Fe2BiAcO6 (Cm, #8) by DFT (r2SCAN) => net moment 0.00 μB per atom
AlMnPt2 (Fm-3m, #225) by DFT (r2SCAN) (remark: the magnetic order is undecided) => net moment 0.00 μB per atom
FeCo2Pd (P4mm), +1.2% biaxial strain in the (110) plane by DFT-PBE => net moment 1.63 μB per atom
CuLiP2N4 (I-4, #82) by DFT (r2SCAN) => net moment 0.00 μB per atom
PtIrNiFe2 (Cm, #8) by DFT (r2SCAN) => net moment 1.69 μB per atom
InBi2PSe3 (R3m, #160) by rev-vdW-DF2 => net moment 0.00 μB per atom
WO2F2·H2O (Pmn21, #31) by r2SCAN+rVV10 => net moment 0.00 μB per atom
RuCs2ONI5 (Pnma, #62) by r2SCAN+rVV10 => net moment 0.00 μB per atom
V3MnO5 (P21/m, #11) by r2SCAN+U => net moment 0.00 μB per atom
Au2EuNa (Cmcm, #63) by DFT-PBE => net moment 1.77 μB per atom
Ta2La3P2N4 (I4/mmm, #139) by DFT (r2SCAN) => net moment 0.00 μB per atom
In7Nb2C (R-3m, #166) by DFT-PBEsol => net moment 0.00 μB per atom
Ru2Co2BaB4 (P-4, #81) by DFT-PBE => net moment 0.00 μB per atom
W2Na2O7 (Cmce, #64) by r2SCAN+rVV10 => net moment 0.00 μB per atom
ThLaC2 (R-3m, #166) by DFT (r2SCAN) => net moment 0.00 μB per atom
Pb2ZnCdK4 (C2/m, #12) by r2SCAN+rVV10 => net moment 0.00 μB per atom
Ni2Cs3O5 (Cm, #8) by r2SCAN+U (remark: the magnetic order is undecided) => net moment 0.10 μB per atom
CoLiGe2O6 (C2/c, #15) by r2SCAN+U => net moment 0.00 μB per atom
K2CuO2 (Immm) by DFT (r2SCAN) => net moment 0.00 μB per atom
Cs2SeS2 (Cmc21, #36) by DFT-PBE => net moment 0.00 μB per atom
Cd2PtS4 (Cmmm) by r2SCAN+rVV10 => net moment 0.00 μB per atom
CoNi2TeO6 (R3, #146) by DFT (r2SCAN) => net moment 0.00 μB per atom
Y2NH3 (P-3m1, #164) by r2SCANh => net moment 0.00 μB per atom
ThRu (Pnma) by DFT (r2SCAN) => net moment 0.00 μB per atom
Mo2BP (P63/mmc, #194) by DFT (r2SCAN) => net moment 0.00 μB per atom
A15 SnTa3 by DFT-PBE => net moment 0.00 μB per atom
GeSiO4 (P-421m, #113) by DFT (r2SCAN) => net moment 0.00 μB per atom
orthorhombic antiperovskite Ba3SiO by DFT-PBE => net moment 0.00 μB per atom
MoTaTi (I4mm, #107) by DFT (r2SCAN) => net moment 0.00 μB per atom
IrSi2 (Fm-3m, #225) by DFT (r2SCAN) => net moment 0.00 μB per atom
LuThRh8B8 (P-4m2) by DFT (r2SCAN) => net moment 0.00 μB per atom
ThB2C (Pmma, #51) by DFT-PBE => net moment 0.00 μB per atom